{"formula": "BiScAlTe₃ (bismuth scandium aluminum telluride)", "sg": "No. 164", "xc": "HSE06 with spin-orbit coupling", "HSE06+SOC band gap [eV]": 0.22, "HSE06 topological band gap [eV]": 0.22}
{"formula": "Pb3Bi2Te2Se4", "sg": "R-3m", "xc": "HSE06 with spin-orbit coupling", "HSE06+SOC band gap [eV]": 0.35, "signed inversion gap at the HSE06 level (positive if normal, negative if inverted) [eV]": -0.36, "HSE06 topological band gap [eV]": 0.35}